Simulation summary

Cd2Zn6S5Se3 (P3m1)
functional: DFT-r2SCAN
conventional cell volume (16 atoms): 353.6 Å³

Pd5Ag (P4/mmm)
functional: MACE-MPA-0 (machine-learned potential)
conventional cell volume (Z = 1): 95.43 Å³